DFT results

formula & symmetry & case & theory & remark & result \\
\hline
YMgB$_{14}$ & #74 & - & r2SCAN meta-GGA & - & L* value 57; CIE 1976 a* coordinate -2; b* -8; colour coordinate C* (CIELAB) 9 \\
Ba$_{2}$Nb$_{6}$O$_{15}$(TeO$_{3}$)$_{2}$(0 0 1) slab & #12 & terminated by a half-occupied layer of O over Ba, from the bulk band edges & HSE06 hybrid DFT & - & surface ionization potential 6.6 eV \\
NiAs/β-Ga$_{2}$O$_{3}$($\bar{2}$01) & - & - & r2SCAN meta-GGA & - & specific interfacial energy 1.45 J/m2 \\
C$_{6}$H$_{16}$Cl$_{2}$N$_{2}$Pd & #9 & - & r²SCAN+rVV10 & - & E_above_hull 156 meV atom⁻¹; cohesive energy (E$_{coh}$) 3.97 eV atom⁻¹; mass density 1.96 g/cm3 \\
Ag2CdSiSe3Te & Cm & +3% biaxial strain in the (100) plane & HSE06 hybrid DFT & without LO-TO splitting & highest optical phonon frequency at Γ 393 cm-1 \\
Zr3N4 & Pnma & - & r2SCAN meta-GGA & - & enthalpy of formation -1.8 eV atom⁻¹ \\
BaZnO$_{2}$(01$\bar{1}$2) on InP(100), lattice match 2 & - & - & r²SCAN+rVV10 & - & work of separation 1.37 J/m2; shortest nearest-neighbour distance across the interface 2.15 Å; interface dipole potential step ΔV -0.717 eV \\
BiP$_{5}$ & #11 & - & HSE06 with spin–orbit coupling & - & undoped Seebeck coefficient at 300 K -21 uV/K; undoped Seebeck coefficient at 600 K -15 uV/K; undoped Seebeck coefficient at 900 K -8 uV/K \\
Cs3RbPd2H4 & Amm2 & - & HSE12 & - & calculated direct band gap 2.166 eV \\
Al5GaN5As & P1 & - & r2SCAN meta-GGA & - & enthalpy of formation -1.1 eV atom⁻¹ \\
C$_{10}$H$_{13}$O$_{11}$Pr(1 1 1) slab & #2 & terminated by H over H$_{2}$O, from the bulk band edges & HSE06 hybrid DFT & 4f levels left out & surface ionization potential 7.1 eV \\
Ti$_{6}$NbZn & #123 & - & r2SCAN meta-GGA & - & spectral width of the hyperbolic regime 0.00 eV; mean imaginary part of the interband dielectric function from 800 to 2500 nm 48 \\
Na$_{3}$Li$_{3}$Cr$_{2}$F$_{12}$ & #230 & - & r²SCAN+U & - & maximum phonon frequency 650 cm-1; highest zone-centre LO frequency 650 cm-1; ⟨ω$_{ph}$⟩ 307 cm-1; Debye temp. (from avg. phonon frequency) 589 K; width of the widest forbidden frequency range between phonon bands 39 cm-1; vibrational energy at 0 K 57.1 meV atom⁻¹ \\
C$_{17}$H$_{14}$FNO$_{3}$ & #4 & - & r²SCAN with spin–orbit coupling & - & r2SCAN band gap with spin-orbit coupling 4.22 eV \\
Ba$_{3}$SmInS$_{6}$ & #167 & - & r²SCAN+rVV10 & - & u$_{rms}$,∥c(S, 298 K) 0.092 Å; root-mean-square displacement of sulfur perpendicular to the c axis at 298 K 0.100 Å \\
Cr$_{2}$Al$_{3}$ & #213 & - & r2SCAN meta-GGA & - & magnetization M 0.0 μ_B/atom \\
Sr$_{4}$SbTe$_{3}$ & #221 & - & WC & - & near-Fermi-level density of states (DOS, window half-width ≈ 0.4 eV) 0.475 states/eV per atom \\
Cr(SeO$_{3}$)$_{2}$ & #14 & - & r²SCAN+U & - & effective mass of electrons 2.90 m0 \\
Ce$_{2}$Zn$_{6}$Ge$_{3}$ & #189 & - & r2SCAN meta-GGA & - & plasma frequency 1.48 eV; square root of the mean-square Fermi velocity 3.25 ×10⁵ m/s; ρ$_{0}$ × λ 75.6 ×10⁻¹⁶ Ω m²; minimum plasma frequency 1.43 eV; Drude plasma energy (maximum over directions) 1.58 eV; resistivity–mean free path product along the best axis 64.4 ×10⁻¹⁶ Ω m² \\
HfPdGeSi & #31 & - & r2SCAN meta-GGA & - & lowest optical phonon frequency at Γ (imaginary shown as negative) 73.17 cm-1 \\
SmZn$_{3}$P$_{3}$ & #194 & - & r2SCAN meta-GGA & - & nearest-neighbour Zn–P distance 2.31 Å; nearest-neighbour Sm–P distance 2.89 Å \\
PrPt$_{3}$B & #99 & - & r2SCAN meta-GGA & - & principal EFG component V$_{zz}$ at the B site -0.70 ×10²¹ V/m²; asymmetry parameter η of the B EFG tensor 0.00; unsigned quadrupole coupling constant (QCC) of B 0.685 MHz; highest NQR transition frequency for B 0.343 MHz \\
YCu2GaSi & I4mm & - & r2SCAN meta-GGA & - & cell volume per atom 16 Å³/atom \\
Sc$_{5}$SbSe$_{5}$ & #12 & - & r2SCAN meta-GGA & - & optical reflectivity R at 450 nm 32 %; optical reflectivity R at 550 nm 28 %; optical reflectivity R at 633 nm 24 %; optical reflectivity R at 650 nm 23 % \\
Ti$_{4}$FeRh & #123 & - & r2SCAN meta-GGA & - & nearest-neighbour Ti–Fe distance 2.58 Å; nearest-neighbour Ti–Rh distance 2.66 Å \\
P63/mmc Tc(0001) on F-43m LiZnP(110) & - & - & r²SCAN+rVV10 & this method failed a lab check: work of separation & work of separation 2.42 J/m2 \\
Cu2CdSiTeSe3 & Cm & Mg on Cu's site & HSE06 hybrid DFT & - & (+/0) thermodynamic transition level above the valence band edge 1.36 eV; (+/0) thermodynamic transition level below the conduction band edge 0.01 eV \\
CdHg$_{3}$ZnSe$_{5}$ & #44 & - & Stillinger-Weber (force field) & - & lowest optical phonon frequency at Γ (imaginary shown as negative) 36.65 cm-1 \\
MgCu$_{2}$(111)/BaF$_{2}$(111) & - & - & r²SCAN+rVV10 with HSE06 band edges & this method failed a lab check: a barrier's change between two metals on one substrate & φ$_{Bn}$ 2.22 eV; φ$_{Bp}$ 6.62 eV \\
KGa(SeO$_{3}$)$_{2}$ & #62 & - & HSE06 hybrid DFT & - & calculated smallest direct gap 5.13 eV; calculated E$_{gap}$ with SO coupling 5.12 eV \\
Nb$_{4}$GaC$_{2}$Sb & #187 & - & r2SCAN meta-GGA & - & L* value 78; CIE 1976 a* coordinate 1; b* 0.00; colour coordinate C* (CIELAB) 1 \\
MgNi$_{2}$O$_{3}$ & #12 & - & rigid-ion Morse (force field) & - & cell volume per atom 9 Å³/atom \\